crystal	space group	method	result
trigonal WSn2S5Se	P3m1	rev-vdW-DF2	cell volume V (9 atoms) 195.3 Å³
Li5AuO2Te	P4/mmm	DFT-PBEsol	conventional cell volume (Z = 1) 134.7 Å³
rhombohedral Pb4ZnS2Se3	R-3m	PET-OMat-S (machine-learned potential)	unit cell volume (hexagonal axes) 795.5 Å³; number of atoms in the cell 30; volume per atom 26.52 Å³
half-Heusler MgAgSb	-	DFT-PBEsol	conventional cell volume 271.0 Å³; number of atoms in the cell 12
orthorhombic Sc4Co3Pt	Pmmm	DFT-r2SCAN	cell volume (8 atoms) 129.3 Å³; volume per atom 16.16 Å³
orthorhombic Pb4Sn4Se5STe2	Fmm2	BEEF-vdW	volume of the unit cell 2000 Å³; number of formula units Z 4
cubic VMn2	Fd-3m	MACE-MPA-0 (machine-learned potential)	cell volume V (24 atoms) 282.0 Å³
monoclinic KH2OBrCl2	Pc	DFT-PBEsol	cell volume V 346.9 Å³; number of atoms in the cell 14